Computed values

Crystal, Space group, Method, Result
Sr3InP3, Pnma, r²SCAN+rVV10, calculated lowest direct bandgap 1.06 eV
Fe2Y2Ba4O11, Pmc2_1, r²SCAN+U, calculated lowest direct bandgap 0.99 eV
Pu2AcK3O9, C2, r²SCAN+U, calculated lowest direct bandgap 1.42 eV; calculated band gap with SOC 1.24 eV
LiTlO2, I41/amd, r2SCAN meta-GGA, calculated lowest direct bandgap 1.74 eV; calculated band gap with SOC 0.60 eV